First-principles data

[r2SCAN] Sr3Ga3Si2SbO14 in P321: volume of the conventional unit cell (Z = 1) = 304.0 Å³, volume per atom = 13.22 Å³
[PBE] Ge1 Hf1 Si2 Te8 in No. 156: unit-cell volume (Z = 1) = 808.2 Å³
[HSE06] As3 Nb4 Rh4 Sb1 in No. 215: cell volume = 214.5 Å³, number of formula units Z = 1
[r2SCAN] Dy5 Pd2 Sb1 in No. 140: unit-cell volume (32 atoms) = 810.2 Å³
[r2SCAN] NaLaAl4Si4 in P4/mmm: volume of the unit cell = 192.2 Å³, number of atoms in the cell = 10
[r2SCAN+D3(BJ)-ATM] normal spinel Zn2SnO4: unit-cell volume (56 atoms) = 640.8 Å³, volume per atom = 11.44 Å³
[PBEsol] In4 Ni7 Pd1 in No. 187: unit cell volume = 167.5 Å³, number of atoms in the cell = 12
[SevenNet-0 (machine-learned potential)] Al1 Ga1 Zn1 in No. 216: cell volume V (Z = 4) = 217.6 Å³
[MACE-MPA-0+D3(BJ) (machine-learned potential)] Ga2 Mg1 S2 Se2 in No. 5: volume of the conventional unit cell = 324.1 Å³, number of atoms in the cell = 14, volume per atom = 23.15 Å³
[RPBE] Ge2 Hf1 O8 Ti1 in No. 71: unit cell volume = 264.4 Å³, number of formula units Z = 2
[PET-OMat-S (machine-learned potential)] Ag5 Zn3 in No. 38: unit cell volume (Z = 2) = 266.7 Å³
[PBEsol] Al1 Cu1 Zr1 in No. 189: unit cell volume (9 atoms) = 145.7 Å³
[HSE06] Mg6Se5S in C2/m: volume of the unit cell = 477.8 Å³, number of atoms in the cell = 24
[r2SCAN+rVV10] Cu2HgGeTe3S in Cm: conventional cell volume (Z = 2) = 413.8 Å³, volume per atom = 25.86 Å³
[HSEsol] Al2 Na1 Sb1 Te2 in No. 119: unit-cell volume = 385.0 Å³, number of atoms in the cell = 12, volume per atom = 32.08 Å³
[r2SCAN+D3(BJ)] ordered GaTe0.5Se0.5 in No. 160: unit cell volume (hexagonal axes, 12 atoms) = 329.2 Å³, volume per atom = 27.44 Å³
[PBEsol] GaAl2PAs2 in P3m1: unit-cell volume (Z = 1) = 132.0 Å³
[PBEsol] Cr1 In1 O2 in No. 12: cell volume (Z = 2) = 99.35 Å³
[PBEsol] Co1 Ni4 Ta2 in No. 12: cell volume V = 170.4 Å³, number of atoms in the cell = 14
[PBEsol] Cu3 F3 N1 in No. 221: unit cell volume (Z = 1) = 71.55 Å³, volume per atom = 10.22 Å³
[LDA] Al1 Ru3 Ta1 in No. 63: cell volume V (20 atoms) = 280.4 Å³, volume per atom = 14.02 Å³
[PBE] B6 Ti1 Zr2 in No. 166: cell volume V (hexagonal axes) = 263.7 Å³, number of formula units Z = 3, volume per atom = 9.768 Å³
[EAM (force field)] Au in No. 139: unit cell volume = 34.45 Å³, number of atoms in the cell = 2
[r2SCAN] Na3Mg2IrO6 in C2/m: unit-cell volume = 256.6 Å³, number of atoms in the cell = 24, volume per atom = 10.69 Å³